Simulation summary

With HSE06 hybrid DFT, we obtain for SrLa2Te4 in I-42d a conventional cell volume (Z = 4) of 927.6 Å³. Calculations on NaLi2F3 in I4/mmm with r2SCAN meta-GGA yield a conventional cell volume (Z = 2) of 125.1 Å³. Calculations on Rb2TiBr4I2 in C2/m with r2SCAN meta-GGA yield a conventional cell volume of 650.8 Å³ and a number of formula units Z of 2. With DFT (PBEsol), we obtain for Cu3PtLa2 in Pmm2, No. 25 a conventional cell volume of 122.3 Å³ and a number of formula units Z of 1. Calculations on TiIrRhCu in Pmmm with DFT (PBEsol) yield a conventional cell volume of 53.44 Å³, a number of formula units Z of 1 and a volume per atom of 13.36 Å³. With r2SCAN meta-GGA, we obtain for AgLaCaTe3 in P21/m, No. 11 a conventional cell volume (12 atoms) of 382.5 Å³ and a volume per atom of 31.88 Å³. Calculations on SnCdO3 in R3c, No. 161 with DFT (PBEsol) yield a conventional cell volume (hexagonal axes, Z = 6) of 374.8 Å³ and a volume per atom of 12.49 Å³. Calculations on SrMgPdSi2 in I-4m2 with HISS+SOC yield a conventional cell volume of 196.7 Å³ and a number of formula units Z of 2. Calculations on RhPtSb2 in Pnnm with r2SCAN meta-GGA yield a conventional cell volume of 159.7 Å³, a number of atoms in the cell of 8 and a volume per atom of 19.96 Å³. Calculations on BiLaOSe2 in P4/nmm, No. 129 with r2SCAN+rVV10 yield a conventional cell volume of 248.8 Å³ and a number of atoms in the cell of 10. With r2SCAN meta-GGA, we obtain for Rb2NaBiF6 in Fm-3m a conventional cell volume of 724.8 Å³, a number of formula units Z of 4 and a volume per atom of 18.12 Å³. Calculations on Nb7Ni3O20 in P-1, No. 2 with r2SCAN meta-GGA yield a conventional cell volume (60 atoms) of 671.4 Å³ and a volume per atom of 11.19 Å³. Calculations on Ni7V2 in C2/m, No. 12 with DFT (PBEsol) (remark: doubtful: it relaxed to a cell whose proportions differ from the given one's by over 8%) yield a conventional cell volume (Z = 2) of 197.6 Å³. Calculations on In6NiCoPd4 in I4/mmm, No. 139 with HSE06 hybrid DFT yield a conventional cell volume of 407.1 Å³ and a number of formula units Z of 2. With r2SCAN meta-GGA, we obtain for RhNbP in Pnma, No. 62 a conventional cell volume of 170.2 Å³ and a number of formula units Z of 4. With PET-OMat-S (machine-learned potential), we obtain for Ni3W in Pm-3n, No. 223 a conventional cell volume of 96.73 Å³ and a number of atoms in the cell of 8. With r2SCAN+rVV10, we obtain for ZrCr2GeTe6 in Fdd2, No. 43 a conventional cell volume (Z = 8) of 2241 Å³. Calculations on Al4SnSiS2 in I-4 with r2SCAN meta-GGA yield a conventional cell volume of 370.8 Å³ and a number of atoms in the cell of 16. Calculations on hexagonal K3Sb with PET-OMAD-S (machine-learned potential) yield a conventional cell volume of 333.4 Å³ and a number of atoms in the cell of 8. With r2SCAN meta-GGA, we obtain for RbLiCaTe2 in I-4m2 a conventional cell volume (10 atoms) of 373.4 Å³. Calculations on HfO2 in P42/nmc, No. 137 with MACE-MPA-0+D3(BJ) (machine-learned potential) yield a conventional cell volume (6 atoms) of 66.14 Å³ and a volume per atom of 11.02 Å³. Calculations on GeS in P1, No. 1 with r2SCAN+D4 yield a conventional cell volume of 173.6 Å³, a number of atoms in the cell of 8 and a volume per atom of 21.70 Å³. Calculations on ordered In0.5Ga0.5Sb in P3m1, No. 156 with vdW-DF yield a conventional cell volume (4 atoms) of 142.7 Å³. Calculations on Ni5Pd2Co2 in C2/m, No. 12 with EAM (force field) yield a conventional cell volume (Z = 2) of 215.3 Å³. Calculations on GaAl2NP2 in P3m1 with r2SCAN meta-GGA yield a conventional cell volume of 101.5 Å³ and a number of atoms in the cell of 6. With HSE12s+SOC, we obtain for GaAu6Sr4Si in Fmm2, No. 42 a conventional cell volume (48 atoms) of 1206 Å³. Calculations on MnCa2Te3 in Cmcm, No. 63 with r2SCAN+rVV10 yield a conventional cell volume (Z = 4) of 732.7 Å³ and a volume per atom of 30.53 Å³. With r2SCAN meta-GGA, we obtain for Rh2FeSe4 in C2/m, No. 12 a conventional cell volume of 267.3 Å³ and a number of atoms in the cell of 14. Calculations on Co2FeNb3Ti6 in Cmmm, No. 65 with r2SCAN meta-GGA (remark: doubtful) yield a conventional cell volume (Z = 2) of 370.3 Å³. Calculations on BiCu4Li2AsO8 in P4mm, No. 99 with DFT (PBE) yield a conventional cell volume (16 atoms) of 200.9 Å³. Calculations on SnZrSe3 in Pnma, No. 62 with r2SCAN+rVV10 yield a conventional cell volume of 542.4 Å³ and a number of atoms in the cell of 20. With r2SCAN+rVV10, we obtain for VOCl in Pmmn, No. 59 a conventional cell volume (6 atoms) of 97.44 Å³.